First-principles data

Within PET-OMat-S+D3(BJ) (machine-learned potential), spinel Rh2CoO4 is found to have a volume of the unit cell (56 atoms) of 621.8 Å³.